Simulation summary

crystal; space group; functional; result
chalcopyrite lithium indium telluride; -; GGA-PBEsol; conventional cell volume (Z = 4) 524.8 Å³
YTiB₄; No. 191; r²SCAN; "unit cell volume (Z = 1) 60.99 Å³; volume per atom 10.17 Å³"
Au₆ZnGa; No. 187; PET-OMAD-S (machine-learned potential); "cell volume (8 atoms) 131.0 Å³; volume per atom 16.37 Å³"
CdHgTe2; P-4m2; Stillinger-Weber (force field); unit-cell volume (4 atoms) 135.4 Å³
MgSiO₂(CO₃); No. 1; r²SCAN+rVV10; "conventional cell volume 872.8 Å³; number of formula units Z 10"
beta-mercury sulfide; No. 216; r²SCAN+D4; "volume of the unit cell 206.9 Å³; number of atoms in the cell 8; volume per atom 25.86 Å³"
NaSrSb; No. 194; GGA-PBEsol; unit-cell volume (6 atoms) 185.6 Å³
Y₂AlSi; No. 11; r²SCAN; "conventional cell volume (Z = 2) 188.0 Å³; volume per atom 23.50 Å³"
Cs2Cu3TiF12; R-3m; r²SCAN+U; conventional cell volume (hexagonal axes, Z = 3) 864.5 Å³
CsKHgO₂; No. 107; HSE; "cell volume 260.6 Å³; number of formula units Z 2"
Ho₂MgO₄; No. 227; HSE; "volume of the conventional unit cell (Z = 8) 789.0 Å³; volume per atom 14.09 Å³"
Li₂VOF₄; No. 63; r²SCAN+U; "unit cell volume 357.1 Å³; number of formula units Z 4"
3R-Lu₂CCl₂; -; r²SCAN+D3(BJ); "unit cell volume (hexagonal axes) 300.9 Å³; number of formula units Z 3"
Sr₂ZnO₃; No. 71; rigid-ion Morse (force field); "cell volume V 179.7 Å³; number of formula units Z 2"
In₃Sn₂PbSb₃; No. 146; r²SCAN; cell volume V (hexagonal axes, Z = 3) 804.9 Å³
MgFe₂Co₂Si₃; No. 115; r²SCAN; unit-cell volume (Z = 1) 86.56 Å³
HgHfO₃; No. 167; HSE; cell volume (hexagonal axes, Z = 6) 391.0 Å³
Y₆MgRh₂; No. 71; r²SCAN; "volume of the unit cell (Z = 4) 955.1 Å³; volume per atom 26.53 Å³"
B2 TiPd; -; GGA-PBE; cell volume (2 atoms) 32.02 Å³
CdHgAsBr; No. 51; PET-MAD-S 1.6+D3(BJ) (machine-learned potential); "unit-cell volume (Z = 4) 483.0 Å³; volume per atom 30.19 Å³"
Ta5Nb; P2/m; GGA-PBEsol; conventional cell volume (Z = 1) 106.0 Å³
Rh₃Co₄Ni; No. 6; GGA-PBEsol; "unit cell volume 93.92 Å³; number of formula units Z 1"
W₃MoSe₁₂; No. 75; GGA-PBEsol; "unit cell volume 452.6 Å³; number of formula units Z 1; volume per atom 28.29 Å³"
calcium fluoride (CaF₂); No. 62; r²SCAN; "unit-cell volume (Z = 4) 148.0 Å³; volume per atom 12.33 Å³"